{"formula": "Mg₂ZnHgSSe₃", "sg": "Pm, No. 6", "xc": "r²SCAN", "remark": "doubtful: it includes the strain energy of another functional's geometry", "mixing enthalpy with respect to Pm Mg₃HgSSe₃ and Pm Zn₃HgSSe₃ [meV per atom]": -8.776}